r2SCAN+rVV10 gives C₉H₁₂N₂O₅ (P2₁) an electron density of states mass of 9.5 m_e, an effective density of conduction states at 300 K of 7.3e+20 per cm³, a distance to the next conduction band of 0.00 eV, a hole mass of 18 m_e, a hole density of states mass of 23 m_e and an effective density of valence states at 300 K of 2.7e+21 per cm³.
r²SCAN predicts that Zr6SnO2F22 (P63mc) has an electron density of states mass of 24 m_e, an effective density of conduction states at 300 K of 2.9e+21 per cm³, a distance to the next conduction band of 0.00 eV, a hole mass of 21 m_e, a hole density of states mass of 20 m_e and an effective density of valence states at 300 K of 2.3e+21 per cm³.
r²SCAN gives MgNa₆F₈ (Fm3̄m) an electron density of states mass of 0.60 m_e, an effective density of conduction states at 300 K of 1.2e+19 per cm³, a distance to the next conduction band of 4.24 eV, a hole mass of 15 m_e, a hole density of states mass of 31 m_e and an effective density of valence states at 300 K of 4.3e+21 per cm³.
r²SCAN gives AuAsF₇ (Imma) an electron density of states mass of 5.7 m_e, an effective density of conduction states at 300 K of 3.4e+20 per cm³, a distance to the next conduction band of its spin of 2.89 eV, a hole mass of 7.2 m_e, a hole density of states mass of 9.3 m_e and an effective density of valence states at 300 K of 7.1e+20 per cm³.
r2SCAN+rVV10 predicts that CdKAsBr₆ (P312) has an electron density of states mass of 2.1 m_e, an effective density of conduction states at 300 K of 7.8e+19 per cm³, a distance to the next conduction band of 0.27 eV, a hole mass of 7.7 m_e, a hole density of states mass of 14 m_e and an effective density of valence states at 300 K of 1.3e+21 per cm³.
r2SCAN+rVV10 predicts that PmTlGeBr₆ (P312) has an electron density of states mass of 4.4 m_e, an effective density of conduction states at 300 K of 2.3e+20 per cm³, a distance to the next conduction band of 0.06 eV, a hole mass of 1.4 m_e, a hole density of states mass of 1.5 m_e and an effective density of valence states at 300 K of 4.6e+19 per cm³.
r²SCAN predicts that KFeAlH6 (P312) has an electron density of states mass of 2.4 m_e, an effective density of conduction states at 300 K of 9.2e+19 per cm³, a distance to the next conduction band of 1.54 eV, a hole mass of 12 m_e, a hole density of states mass of 18 m_e and an effective density of valence states at 300 K of 1.9e+21 per cm³.
r2SCAN+rVV10 gives CsHgAsS3 (P21/c) an electron density of states mass of 0.54 m_e, an effective density of conduction states at 300 K of 1e+19 per cm³, a distance to the next conduction band of 0.72 eV, a hole mass of 3.0 m_e, a hole density of states mass of 5.4 m_e and an effective density of valence states at 300 K of 3.1e+20 per cm³.
r2SCAN+rVV10 gives UHgO₄ (Cmmm) an electron density of states mass of 7.5 m_e, an effective density of conduction states at 300 K of 5.1e+20 per cm³, a distance to the next conduction band of 0.05 eV, a hole mass of 2.4 m_e, a hole density of states mass of 4.8 m_e and an effective density of valence states at 300 K of 2.7e+20 per cm³.
r²SCAN gives Mg₂AgTlF₆ (Fm3̄m) an electron density of states mass of 0.85 m_e, an effective density of conduction states at 300 K of 2e+19 per cm³, a distance to the next conduction band of 4.88 eV, a hole mass of 1.5 m_e, a hole density of states mass of 8.6 m_e and an effective density of valence states at 300 K of 6.3e+20 per cm³.
r2SCAN+rVV10 predicts that BiAsSe3 (P21/m) has an electron density of states mass of 0.48 m_e, an effective density of conduction states at 300 K of 8.2e+18 per cm³, a distance to the next conduction band of 0.43 eV, a hole mass of 0.36 m_e, a hole density of states mass of 0.58 m_e and an effective density of valence states at 300 K of 1.1e+19 per cm³.
r2SCAN+U gives CaVAs₂O₈ (C2/m) an electron density of states mass of 5.6 m_e, an effective density of conduction states at 300 K of 3.3e+20 per cm³, a distance to the next conduction band of its spin of 0.20 eV, a hole mass of 8.3 m_e, a hole density of states mass of 9.2 m_e and an effective density of valence states at 300 K of 7e+20 per cm³.
r2SCAN+rVV10 gives ordered Sr₃As₁.₅P₀.₅ (P2₁/c) an electron density of states mass of 0.20 m_e, an effective density of conduction states at 300 K of 2.3e+18 per cm³, a distance to the next conduction band of 0.49 eV, a hole mass of 2.4 m_e, a hole density of states mass of 3.6 m_e and an effective density of valence states at 300 K of 1.7e+20 per cm³.
r2SCAN+U+rVV10 gives C₅H₁₂MnN₂O₉ (P1̄) an electron density of states mass of 4.1 m_e, an effective density of conduction states at 300 K of 2.1e+20 per cm³, a distance to the next conduction band of its spin of 0.17 eV, a distance to the conduction bottom of the other spin of 0.05 eV, a hole mass of 24 m_e and a hole density of states mass of 14 m_e.
r2SCAN+rVV10 gives C₁₄H₁₂Cl₂OS (P1) an electron density of states mass of 11 m_e, an effective density of conduction states at 300 K of 9.1e+20 per cm³, a distance to the next conduction band of 0.18 eV, a hole mass of 15 m_e, a hole density of states mass of 9.3 m_e and an effective density of valence states at 300 K of 7.1e+20 per cm³.
r²SCAN gives CsH₂PO₄ (P2₁) an electron density of states mass of 0.48 m_e, an effective density of conduction states at 300 K of 8.3e+18 per cm³, a distance to the next conduction band of 1.69 eV, a hole mass of 8.4 m_e, a hole density of states mass of 9.1 m_e and an effective density of valence states at 300 K of 6.9e+20 per cm³.
r²SCAN gives AlNbP₂O₁₂S (Cc) an electron density of states mass of 5.2 m_e, an effective density of conduction states at 300 K of 3e+20 per cm³, a distance to the next conduction band of 0.07 eV, a hole mass of 4.0 m_e, a hole density of states mass of 6.4 m_e and an effective density of valence states at 300 K of 4.1e+20 per cm³.
r²SCAN gives Li4Tb3BiSe8 (R-3m) an electron density of states mass of 0.96 m_e, an effective density of conduction states at 300 K of 2.4e+19 per cm³, a distance to the next conduction band of 0.00 eV, a hole mass of 0.71 m_e, a hole density of states mass of 2.2 m_e and an effective density of valence states at 300 K of 8.3e+19 per cm³.
r2SCAN+U gives VInTl₂F₆ (P1̄) an electron density of states mass of 8.1 m_e, an effective density of conduction states at 300 K of 5.8e+20 per cm³, a distance to the next conduction band of its spin of 0.55 eV, a distance to the conduction bottom of the other spin of 0.59 eV, a hole mass of 14 m_e and a hole density of states mass of 12 m_e.
r²SCAN gives ordered Cs₀.₅K₁.₅ZnH₄ (P3̄m1) an electron density of states mass of 0.85 m_e, an effective density of conduction states at 300 K of 2e+19 per cm³, a distance to the next conduction band of 1.63 eV, a hole mass of 3.7 m_e, a hole density of states mass of 6.1 m_e and an effective density of valence states at 300 K of 3.8e+20 per cm³.
r2SCAN+rVV10 gives Pa₃K₅Se₈ (R3̄m) an electron density of states mass of 8.0 m_e, an effective density of conduction states at 300 K of 5.7e+20 per cm³, a distance to the next conduction band of its spin of 0.00 eV, a hole density of states mass of 14 m_e, an effective density of valence states at 300 K of 1.4e+21 per cm³ and a distance to the next valence band of its spin of 0.02 eV.
r2SCAN+rVV10 predicts that Yb2SI2 (R-3m) has an electron density of states mass of 2.0 m_e, an effective density of conduction states at 300 K of 7.1e+19 per cm³, a distance to the next conduction band of 2.20 eV, a hole mass of 14 m_e, a hole density of states mass of 15 m_e and an effective density of valence states at 300 K of 1.5e+21 per cm³.
r2SCAN+rVV10 predicts that C15H11IO4 (P-1) has an electron density of states mass of 9.6 m_e, an effective density of conduction states at 300 K of 7.5e+20 per cm³, a distance to the next conduction band of 0.01 eV, a hole mass of 2.6 m_e, a hole density of states mass of 3.2 m_e and an effective density of valence states at 300 K of 1.4e+20 per cm³.
r²SCAN predicts that Ac₂PbCaO₆ (P2₁/c) has an electron density of states mass of 0.57 m_e, an effective density of conduction states at 300 K of 1.1e+19 per cm³, a distance to the next conduction band of 0.28 eV, a hole mass of 1.6 m_e, a hole density of states mass of 1.5 m_e and an effective density of valence states at 300 K of 4.4e+19 per cm³.
r2SCAN+rVV10 gives Pu₂TlI₆ (P3̄1m) an electron density of states mass of 10 m_e, an effective density of conduction states at 300 K of 8.1e+20 per cm³, a distance to the next conduction band of its spin of 0.06 eV, a distance to the conduction bottom of the other spin of 1.44 eV, a hole density of states mass of 13 m_e and an effective density of valence states at 300 K of 1.1e+21 per cm³.
r2SCAN+rVV10 predicts that Ba2InO3I (P4/nmm) has an electron density of states mass of 0.39 m_e, an effective density of conduction states at 300 K of 6e+18 per cm³, a distance to the next conduction band of 0.15 eV, a hole mass of 1.6 m_e, a hole density of states mass of 3.3 m_e and an effective density of valence states at 300 K of 1.5e+20 per cm³.
r2SCAN+rVV10 predicts that PbOsF7 (P-1) has an electron density of states mass of 17 m_e, an effective density of conduction states at 300 K of 1.8e+21 per cm³, a distance to the next conduction band of its spin of 0.01 eV, a hole mass of 30 m_e, a hole density of states mass of 17 m_e and an effective density of valence states at 300 K of 1.8e+21 per cm³.
r2SCAN+rVV10 gives C20H13Cl2N3 (P-1) an electron density of states mass of 6.3 m_e, an effective density of conduction states at 300 K of 4e+20 per cm³, a distance to the next conduction band of 0.01 eV, a hole mass of 3.1 m_e, a hole density of states mass of 4.3 m_e and an effective density of valence states at 300 K of 2.2e+20 per cm³.
r2SCAN+rVV10 predicts that C₁₀H₁₆Cl₆ (C2/c) has an electron density of states mass of 2.9 m_e, an effective density of conduction states at 300 K of 1.2e+20 per cm³, a distance to the next conduction band of 0.00 eV, a hole mass of 2.3 m_e, a hole density of states mass of 4.3 m_e and an effective density of valence states at 300 K of 2.2e+20 per cm³.
r2SCAN+rVV10 gives UTbPb₂S₆ (R3) an electron density of states mass of 7.4 m_e, an effective density of conduction states at 300 K of 5e+20 per cm³, a distance to the next conduction band of its spin of 0.03 eV, a hole density of states mass of 17 m_e, an effective density of valence states at 300 K of 1.8e+21 per cm³ and a distance to the next valence band of its spin of 0.14 eV.
r2SCAN+U gives Fr₃VCl₆·4H₂O (Immm) an electron density of states mass of 8.6 m_e, an effective density of conduction states at 300 K of 6.3e+20 per cm³, a distance to the next conduction band of its spin of 1.66 eV, a distance to the conduction bottom of the other spin of 1.26 eV, a hole mass of 13 m_e and a hole density of states mass of 7.4 m_e.
r²SCAN gives NpCr₃Na₄S₈ (R3̄m) an electron density of states mass of 3.2 m_e, an effective density of conduction states at 300 K of 1.5e+20 per cm³, a distance to the next conduction band of its spin of 0.11 eV, a hole mass of 25 m_e, a hole density of states mass of 15 m_e and an effective density of valence states at 300 K of 1.4e+21 per cm³.